Bi2WO6 [C2/m] (-3% biaxial strain in the (100) plane, other dimensions held) was studied in HSE06, where its computed band gap equals 2.94 eV.
A (001) film of Ti4CSb2 (about 14 Å thick (on the ordered crystal's own axes), with Hf for the outermost Ti) was studied in HSE06, where its computed band gap equals 0.00 eV.